Calculated properties

At the r2SCAN level, LaZrIr2Al (I-4m2) shows an energy above hull of 19 meV/atom, a cohesive energy of 6.41 eV/atom, a states at Fermi level of 0.73 per eV per atom, an unenhanced Sommerfeld coefficient of 8.65 mJ/(mol K²), a density of 10.24 g/cm³ and a formation energy with spin-orbit coupling of -0.917 eV/atom.

At the r2SCAN level, TiV3O9 (C2/c) shows an energy above hull of 40 meV/atom, a cohesive energy of 6.09 eV/atom, a states at Fermi level of 0.17 per eV per atom, an unenhanced Sommerfeld coefficient of 5.1 mJ/(mol K²) and a density of 2.86 g/cm³.

According to r2SCAN, CaLaN4 (C2) has an energy above hull of 28 meV/atom, a cohesive energy of 5.01 eV/atom, a states at Fermi level of 0.47 per eV per atom, an unenhanced Sommerfeld coefficient of 6.60 mJ/(mol K²) and a density of 4.67 g/cm³.

According to r2SCAN+U, Cr4ZnCu3O12 (Im-3, #204) has an energy above hull of 89 meV/atom, a states at Fermi level of 0.50 per eV per atom, an unenhanced Sommerfeld coefficient of 23.6 mJ/(mol K²) and a density of 5.83 g/cm³.

At the r2SCAN level, NbTa2Ti5 (Fmm2, #42) shows an energy above hull of 99 meV/atom, a cohesive energy of 5.62 eV/atom, a states at Fermi level of 1.20 per eV per atom, an unenhanced Sommerfeld coefficient of 22.56 mJ/(mol K²), a density of 8.23 g/cm³ and a formation energy with spin-orbit coupling of 0.092 eV/atom.

According to r2SCAN, AlAuAg4 (Cmmm, #65) has an energy above hull of 56 meV/atom, a cohesive energy of 3.17 eV/atom, a states at Fermi level of 0.27 per eV per atom, an unenhanced Sommerfeld coefficient of 3.78 mJ/(mol K²), a density of 10.75 g/cm³ and a formation energy with spin-orbit coupling of -0.092 eV/atom.

According to r2SCAN, LaIrSi3 (I4mm) has an energy above hull of 0.0 meV/atom, a cohesive energy of 5.91 eV/atom, a states at Fermi level of 0.31 per eV per atom, an unenhanced Sommerfeld coefficient of 3.60 mJ/(mol K²), a density of 7.60 g/cm³ and a formation energy with spin-orbit coupling of -0.891 eV/atom. As measured, it has a Sommerfeld coefficient of 4.5 mJ/(mol K²).

At the r2SCAN level, Pd2BaGe (Cmcm, #63) shows an energy above hull of 55 meV/atom, a cohesive energy of 4.21 eV/atom, a states at Fermi level of 0.41 per eV per atom, an unenhanced Sommerfeld coefficient of 3.84 mJ/(mol K²) and a density of 7.46 g/cm³.

At the r2SCAN level, Ga2Pd7Hf (I4/mmm, #139) shows an energy above hull of 52 meV/atom, a cohesive energy of 4.76 eV/atom, a states at Fermi level of 0.35 per eV per atom, an unenhanced Sommerfeld coefficient of 8.2 mJ/(mol K²), a density of 10.97 g/cm³ and a formation energy with spin-orbit coupling of -0.684 eV/atom.

At the r2SCAN level, AuCuSb2 (Amm2, #38) shows an energy above hull of 89 meV/atom, a cohesive energy of 3.06 eV/atom, a states at Fermi level of 0.29 per eV per atom, an unenhanced Sommerfeld coefficient of 2.72 mJ/(mol K²), a density of 9.00 g/cm³ and a formation energy with spin-orbit coupling of 0.037 eV/atom.

According to r2SCAN, In2Ag2MgBa (P-3m1, #164) has an energy above hull of 64 meV/atom, a cohesive energy of 2.72 eV/atom, a states at Fermi level of 0.45 per eV per atom, an unenhanced Sommerfeld coefficient of 6.42 mJ/(mol K²) and a density of 6.31 g/cm³.

At the r2SCAN level, Pd8SrP2 (C2/m, #12) shows an energy above hull of 2 meV/atom, a cohesive energy of 4.37 eV/atom, a states at Fermi level of 0.37 per eV per atom, an unenhanced Sommerfeld coefficient of 9.6 mJ/(mol K²) and a density of 9.29 g/cm³.

According to r2SCAN, ZnRh3C (Pm-3m, #221) has an energy above hull of 79 meV/atom, a cohesive energy of 5.18 eV/atom, a states at Fermi level of 0.69 per eV per atom, an unenhanced Sommerfeld coefficient of 8.10 mJ/(mol K²) and a density of 10.01 g/cm³.

According to r2SCAN, PtMgAs (F-43m, #216) has an energy above hull of 95 meV/atom, a cohesive energy of 4.09 eV/atom, a states at Fermi level of 0.42 per eV per atom, an unenhanced Sommerfeld coefficient of 3.00 mJ/(mol K²), a density of 8.79 g/cm³ and a formation energy with spin-orbit coupling of -0.652 eV/atom.

At the r2SCAN level, Sc3MgZr2 (P4/mmm) shows an energy above hull of 21 meV/atom, a cohesive energy of 4.20 eV/atom, a states at Fermi level of 1.11 per eV per atom, an unenhanced Sommerfeld coefficient of 15.66 mJ/(mol K²) and a density of 3.98 g/cm³.

According to r2SCAN+U+rVV10, CuAg5Br8 (I-4, #82) has an energy above hull of 37 meV/atom, a states at Fermi level of 0.82 per eV per atom, an unenhanced Sommerfeld coefficient of 26.9 mJ/(mol K²) and a density of 5.76 g/cm³.

According to r2SCAN, Sn3Ni12Sb (P4/mmm, #123) has an energy above hull of 5 meV/atom, a cohesive energy of 4.39 eV/atom, a states at Fermi level of 0.27 per eV per atom, an unenhanced Sommerfeld coefficient of 10.2 mJ/(mol K²), a density of 9.78 g/cm³ and a formation energy with spin-orbit coupling of -0.126 eV/atom.

At the r2SCAN level, Pd13V2 (P-1, #2) shows an energy above hull of 20 meV/atom, a cohesive energy of 4.35 eV/atom, a states at Fermi level of 0.88 per eV per atom, an unenhanced Sommerfeld coefficient of 31.0 mJ/(mol K²) and a density of 11.2 g/cm³.

At the r2SCAN level, CdPt5Sb (P4/mmm, #123) shows an energy above hull of 0.0 meV/atom, a cohesive energy of 4.89 eV/atom, a states at Fermi level of 0.37 per eV per atom, an unenhanced Sommerfeld coefficient of 6.02 mJ/(mol K²), a density of 16.46 g/cm³ and a formation energy with spin-orbit coupling of -0.270 eV/atom.

According to r2SCAN, Zn5RuNi4 (Pmmm, #47) has an energy above hull of 42 meV/atom, a cohesive energy of 3.41 eV/atom, a states at Fermi level of 0.37 per eV per atom, an unenhanced Sommerfeld coefficient of 8.7 mJ/(mol K²) and a density of 9.20 g/cm³.

At the r2SCAN+rVV10 level, Y2LaSb3 (P-3m1, #164) shows an energy above hull of 7 meV/atom, a cohesive energy of 4.99 eV/atom, a states at Fermi level of 0.11 per eV per atom, an unenhanced Sommerfeld coefficient of 1.50 mJ/(mol K²), a density of 6.04 g/cm³ and a formation energy with spin-orbit coupling of -1.439 eV/atom.

According to r2SCAN, Rh2BaB2 (I4/mmm, #139) has an energy above hull of 0.0 meV/atom, a cohesive energy of 5.64 eV/atom, a states at Fermi level of 0.22 per eV per atom, an unenhanced Sommerfeld coefficient of 2.60 mJ/(mol K²) and a density of 6.93 g/cm³.

According to r2SCAN, CrMo2W3 (Cmmm, #65) has an energy above hull of 82 meV/atom, a cohesive energy of 6.37 eV/atom, a states at Fermi level of 0.46 per eV per atom, an unenhanced Sommerfeld coefficient of 6.48 mJ/(mol K²), a density of 14.58 g/cm³ and a formation energy with spin-orbit coupling of 0.083 eV/atom.

At the r2SCAN level, AlMnY (Pnma, #62) shows an energy above hull of 48 meV/atom, a cohesive energy of 3.98 eV/atom, a states at Fermi level of 0.33 per eV per atom, an unenhanced Sommerfeld coefficient of 2.34 mJ/(mol K²) and a density of 4.43 g/cm³.

At the r2SCAN level, Pt2PdNi (R3m, #160) shows an energy above hull of 9 meV/atom, a cohesive energy of 5.14 eV/atom, a states at Fermi level of 0.59 per eV per atom, an unenhanced Sommerfeld coefficient of 5.52 mJ/(mol K²), a density of 16.09 g/cm³ and a formation energy with spin-orbit coupling of -0.103 eV/atom.

At the r2SCAN level, GaPd2Sr2 (Immm, #71) shows an energy above hull of 20 meV/atom, a cohesive energy of 3.62 eV/atom, a states at Fermi level of 0.42 per eV per atom, an unenhanced Sommerfeld coefficient of 5.00 mJ/(mol K²) and a density of 6.26 g/cm³.

At the r2SCAN level, Sn6Nb5Ti5 (Amm2, #38) shows an energy above hull of 54 meV/atom, a cohesive energy of 4.96 eV/atom, a states at Fermi level of 0.58 per eV per atom, an unenhanced Sommerfeld coefficient of 21.9 mJ/(mol K²), a density of 7.69 g/cm³ and a formation energy with spin-orbit coupling of -0.270 eV/atom.

According to r2SCAN, Zr2IrAl3 (R-3m) has an energy above hull of 20 meV/atom, a cohesive energy of 5.71 eV/atom, a states at Fermi level of 0.51 per eV per atom, an unenhanced Sommerfeld coefficient of 7.20 mJ/(mol K²), a density of 7.41 g/cm³ and a formation energy with spin-orbit coupling of -0.829 eV/atom.

At the r2SCAN+rVV10 level, AlPr3N (Pm-3m, #221) shows an energy above hull of 0.0 meV/atom, a states at Fermi level of 0.36 per eV per atom, an unenhanced Sommerfeld coefficient of 4.20 mJ/(mol K²) and a density of 6.06 g/cm³.

According to r2SCAN+rVV10, ordered La2BiTe0.5Se0.5 (P2/m, #10) has an energy above hull of 31 meV/atom, a cohesive energy of 5.07 eV/atom, a states at Fermi level of 0.45 per eV per atom, an unenhanced Sommerfeld coefficient of 4.24 mJ/(mol K²), a density of 7.28 g/cm³ and a formation energy with spin-orbit coupling of -1.661 eV/atom.

According to r2SCAN, AgY2 (Pnma, #62) has an energy above hull of 0.0 meV/atom, a cohesive energy of 3.92 eV/atom, a states at Fermi level of 0.89 per eV per atom, an unenhanced Sommerfeld coefficient of 6.30 mJ/(mol K²) and a density of 5.83 g/cm³.

At the r2SCAN level, ordered W0.75Mo0.25 (Immm, #71) shows an energy above hull of 2 meV/atom, a cohesive energy of 7.39 eV/atom, a states at Fermi level of 0.40 per eV per atom, an unenhanced Sommerfeld coefficient of 0.95 mJ/(mol K²), a density of 16.97 g/cm³ and a formation energy with spin-orbit coupling of 0.005 eV/atom.